1. Al4Ag (C2/m, monoclinic): optPBE-vdW cell volume 170.3 Å³, number of atoms in the cell 10
2. Gd24Ga7SbO48 (Cm): DFT (r2SCAN) unit cell volume 2238 Å³, number of atoms in the cell 160
3. ordered ZnTe0.5Se0.5 (Pmc2_1, orthorhombic): Stillinger-Weber (force field) volume of the unit cell 205.0 Å³, number of atoms in the cell 8
4. 1T'-TaTe2 (C2/m, monoclinic): rev-vdW-DF2 unit-cell volume 474.7 Å³, number of formula units Z 6
5. CuCd2GeO4 (Cm, monoclinic): DFT-PBE volume of the unit cell 235.0 Å³, number of formula units Z 2
6. AgAuGa2Se4 (P2/m): PBEsol+D3 conventional cell volume (Z = 1) 218.1 Å³, volume per atom 27.27 Å³
7. Ru4WTa (Cmmm, orthorhombic): DFT (r2SCAN) unit cell volume 182.0 Å³, number of atoms in the cell 12, volume per atom 15.17 Å³
8. H2AlBr5 (P1, triclinic): r2SCAN+D4 cell volume 222.0 Å³, number of atoms in the cell 8